DFT results

Calculations on Al2Te3 (space group I41md) with hybrid DFT (HSE06) yield a theoretical smallest direct gap of 2.678 eV, a shear modulus (Hill average) of 12.35 GPa, a Young's modulus (Hill average) of 30.63 GPa, an elastic constant C11 of 51.70 GPa, an elastic constant C12 of 10.09 GPa and an elastic constant C13 of 6.86 GPa. In the lab, Al2Te3 (hexagonal, P63mc) shows a band gap of 2.2 eV.

With DFT (r2SCAN), we obtain for W3B2 (space group P4/mbm) an elastic constant (C11) of 614 GPa, an elastic constant (C12) of 200 GPa, an elastic constant (C13) of 241 GPa, an elastic constant (C33) of 560 GPa, an elastic constant (C44) of 228 GPa and an elastic constant (C66) of 162 GPa.

Calculations on Mg4NiAg3 (space group P4/mmm) with DFT (r2SCAN) yield a resistivity times mean free path along worst axis of 11.5 ×10⁻¹⁶ Ω m².

With Stillinger-Weber (force field), we obtain for CdHg5Te6 (space group P3m1) (uniaxially strained by -0.8% along [0001]) a volume of 33.6 Å³/atom.

Calculations on Ti4GeN2 (space group Cmcm) (uniaxially strained by +3% along [100]) with DFT (r2SCAN) yield a lattice constant a of 3.285 Å, a lattice constant b of 10.10 Å, a lattice constant c of 10.55 Å, a density of 5.544 g/cm³, a mean distance to the nearest neighbour of 2.147 Å and a shortest distance from Ti to its first shell of neighbours of 2.052 Å.

With HSE06+SOC, we obtain for the interface of Cd0.6875Mg0.3125Se0.8125Te0.1875 with Zn0.5Cd0.5Se0.5Te0.5 on GaSb(001) an electron barrier from the first layer into the second of 0.179 eV, a hole barrier from the first layer into the second of -0.471 eV, a theoretical first layer's gap of 1.755 eV and a theoretical second layer's gap of 1.464 eV.

Calculations on Rb2PtS2 (space group Immm) (at a temperature of 300 K) with r2SCAN+rVV10 yield a median speed (heat carriers along the best direction) of 2.2 km/s and a median lifetime (heat carriers along the best direction) of 8.6 ps.

Calculations on VNb2W3 (space group P4/mmm) with AM05 yield a density of states within about 0.2 eV of the Fermi level of 0.708 states/eV per atom.

With DFT (r2SCAN), we obtain for Zr2NiRuBi2 (space group I-42d) (remark: without LO-TO splitting) a highest zone-center phonon of 211 cm-1.

With DFT (r2SCAN), we obtain for Ag10Ge4O13 (space group P-1) an electron density of states mass of 0.41 m_e, an effective density of conduction states at 300 K of 6.6e+18 per cm³, a distance to the next conduction band of 1.50 eV, a hole mass of 7.4 m_e, a hole density of states mass of 7.8 m_e and an effective density of valence states at 300 K of 5.5e+20 per cm³.

Calculations on thallium(I) arsenate (Tl3AsO4) (space group P6_3) with DFT (r2SCAN) yield a powder d of 4.11 pm/V, a largest d with pump and harmonic polarised alike of 9.95 pm/V and a Miller ratio of 0.120 pm/V.

With DFT (r2SCAN), we obtain for Rh2Zn3Ga2 (space group C2/m) a permittivity at 633 nm (ε1) of 6.3 and a permittivity at 633 nm (ε2) of 16.

Calculations on silica (SiO2) (space group Cc) with DFT (r2SCAN) yield an elastic constant (C11) of 62.9 GPa, an elastic constant (C12) of 8.2 GPa, an elastic constant (C13) of 17.8 GPa, an elastic constant (C22) of 65.0 GPa, an elastic constant (C23) of -15.4 GPa and an elastic constant (C33) of 65.8 GPa.

Calculations on Ti6Ga2Al (space group P-62m) with DFT (r2SCAN) yield a bulk modulus of 114 GPa.

Calculations on MoWB2O8 (space group P-4) (1 + 1 superlattice) with OFR2 (remark: doubtful: the cell isn't fully relaxed) yield a density of states within about 0.4 eV of the Fermi level of 0.240 states/eV per atom, a spin polarisation near the Fermi level of 88.23 % and a largest spin moment on one atom of 1.128 μB.

With r2SCAN+rVV10 with HSE06 band edges, we obtain for a vacancy on the selenium sublattice in stannite Ag2CdGeSe4 (space group I-42m) (growth conditions most conducive to defect formation) a formation energy with Fermi level in mid gap of 1.62 eV.

With DFT (r2SCAN), we obtain for TiRhPdIn (space group F-43m) (remark: elastically unstable) an elastic constant (C11) of 170 GPa, an elastic constant (C12) of 176 GPa and an elastic constant (C44) of 53.8 GPa.

Calculations on BaEr2NiO5 (space group Immm) with r2SCAN+U yield a hole mass (along a) of 0.66 m_e, a hole mass (along c) of 3.8 m_e and a hole mass (along b) of 8.6 m_e.

With r2SCAN with HSE06 band edges, we obtain for N on O's site in Ruddlesden-Popper Sr2HfO4 (space group I4/mmm) (site 4c at 0 0.5 0, in the growth that favours it most) (remark: further charges may be stable; The perfect crystal gains by a distortion that a defect or a carrier set off in another calculation, so it is probably unstable at 0 K, and these numbers are for the undistorted form) a formation energy with Fermi level at valence band top (charge +3) of -2.65 eV, a formation energy with Fermi level at valence band top (charge +2) of -1.62 eV and a formation energy with Fermi level at valence band top (charge -1) of 3.57 eV.

Calculations on Sc6In2CN (space group Fm-3m) with DFT (r2SCAN) yield an elastic constant (C11) of 226 GPa, an elastic constant (C12) of 49.8 GPa and an elastic constant (C44) of 90.2 GPa.

Calculations on a neutral vacancy on the gallium sublattice in In7GaP8 (space group F-43m) (Ga-rich) with r2SCAN+rVV10 yield a unrelaxed formation energy of 4.92 eV.

With DFT (r2SCAN), we obtain for BaSrHfZrO6 (space group P2_1) an energy above hull of 12 meV/atom, a cohesive energy of 6.90 eV/atom, a density of 6.87 g/cm³ and a formation energy with spin-orbit coupling of -3.611 eV/atom.

Calculations on Cd2Hg2SSe2Te (space group C2) with hybrid DFT (HSE06) yield a theoretical band gap of 0.71 eV.

With DFT (PBEsol), we obtain for TiCuAl4 (space group Cmmm) a density of states within about 0.2 eV of the Fermi level of 0.533 states/eV per atom, a shear modulus (Hill average) of 42.34 GPa, a Young's modulus (Hill average) of 109.1 GPa, a Poisson's ratio (Hill average) of 0.289, a longitudinal speed of sound in a polycrystal of 6.464 km/s and a transverse speed of sound in a polycrystal of 3.523 km/s.